First-principles data

Task: estimate the HSE result for TlKF2 (R-3m).
Answer: energy of formation -2.26 eV/atom